Simulation summary

P4/nmm BiOCl(001) on F-43m GaAs(110) was studied in r2SCAN+rVV10, where its work of separation equals 0.272 J/m², its shortest distance across equals 3.08 Å and its interface dipole equals 0.0728 eV.
Within DFT-PBEsol, Al3CuNiPt (P3m1, No. 156) (uniaxial strain ∥ [1-100]: +1.2%) is found to have a density of states within about 0.2 eV of the Fermi level of 0.250 states/eV per atom, a Drude plasma energy (mean over directions) of 6.008 eV, a resistivity times mean free path, ρλ (mean over directions) of 12.01 10⁻¹⁶ Ω m² and a uniaxial stress, positive in tension of 1.298 GPa.
Within r2SCAN+rVV10, Ge2SbS3 (P21/m) is found to have a bulk modulus of 27 GPa.
hexagonal MnLuO3 (P63cm, No. 185) was studied in DFT-HSE06, where its net magnetic moment equals 0.27 μB per atom.
CeAg2Rb3F9 (P-3m1, No. 164) was studied in DFT-r2SCAN, where its distance to the next valence band equals 0.00 eV.
Within r2SCAN+rVV10, Sr2SiTe2S2 (P21/m, No. 11) is found to have an energy above hull of 0.0 meV/atom, a cohesive energy of 4.37 eV/atom, a density of 4.39 g/cm³ and a formation energy with spin-orbit coupling of -1.527 eV/atom.
Within DFT-r2SCAN, In2CuNi2 (P-3m1, No. 164) (+1.5% equibiaxial strain in (0001)) is found to have a strain normal to the (0001) plane of -1.041 %.
Within r2SCAN+rVV10, InCdAgPo3 (Cm, No. 8) (remark: with spin-orbit coupling) is found to have an energy above competing phases of 61 meV/atom.